Ag4Cu8PtP3S16 (P1)
functional: r2SCAN
remark: the magnetic order is undecided
total spin moment: 0.92 μB per formula unit

(CNCl)3(CCl4) (Pm)
functional: r²SCAN+D4
net magnetisation: 0.00 μB per formula unit

SrCa2Sn3Te6 (P-3m1)
functional: HSE06+D3
net magnetic moment: 0.00 μB per formula unit

MnLaSi (P4/nmm)
functional: vdW-DF-cx
net magnetic moment: 1.89 μB per formula unit